Simulation summary

formula & symmetry & theory & remark & result \\
\hline
Cu2PdCo4Ni & P4/mmm & LDA & - & conventional cell volume 86.81 Å³; number of atoms in the cell 8 \\
trigonal ZrSnPt₃Se₁₀ & P3m1 & optB88-vdW & - & volume of the conventional unit cell 358.6 Å³; number of atoms in the cell 15 \\
monoclinic NH₄PBr₄ & P2₁ & r²SCAN+D4 & - & cell volume (20 atoms) 422.4 Å³ \\
monoclinic Li₄ScIn₃Te₈ & C2/m & PET-OMAD-S (machine-learned potential) & - & conventional cell volume (32 atoms) 836.2 Å³ \\
hexagonal Cr₄AlN₃ & P6₃/mmc & PBEsol & - & unit-cell volume 155.0 Å³; number of formula units Z 2 \\
orthorhombic Ba₂BiInS₅ & Cmc2₁ & vdW-DF-cx & - & cell volume V 958.3 Å³; number of atoms in the cell 36 \\
tetragonal BaSc₃Ru₂Ge & I4/mmm & r2SCAN & - & volume of the unit cell 638.1 Å³; number of atoms in the cell 28 \\
tetragonal YbMn₂Pb₂ & I4/mmm & MS-B86bl & not the ground state; doubtful: it relaxed to a cell whose proportions differ from the given one's by over 8% & cell volume (Z = 2) 252.8 Å³ \\